Calculated properties

[DFT-r2SCAN] CdZn4Se4S (space group Imm2): powder d_eff = 18.5 pm/V, max. d_SHG (all polarizations parallel) = 25.5 pm/V, Miller coefficient = 0.129 pm/V
[DFT-r2SCAN] Ba2Pd2Ga (space group C2/c): imaginary part of the interband dielectric function at 0.5 eV = 49, imaginary part of the interband dielectric function at 0.75 eV = 46, imaginary part of the interband dielectric function at 1 eV = 35, imaginary part of the interband dielectric function at 1.25 eV = 26, imaginary part of the interband dielectric function at 1.5 eV = 19, imaginary part of the interband dielectric function at 2 eV = 15